Calculated properties

At the rVV10 level, scheelite-type lithium gadolinium fluoride shows a C33 of 153 GPa, a C44 of 35.8 GPa and a C66 of 24.2 GPa.

At the optB86b-vdW level, GeSe (germanium selenide) in #31 shows a magnetization M of 0.00 μB/atom.

According to DFT-HSE06, antiperovskite Ca3BiN has a calculated minimum direct band gap of 1.05 eV, a bandgap calculated with spin–orbit coupling (SOC) of 0.63 eV and a calculated min. direct gap (incl. SOC) of 0.63 eV.

At the r²SCAN+rVV10 level, Sr4SbSe2 in #63 shows a number of interstitial electrons per formula unit of 0.32.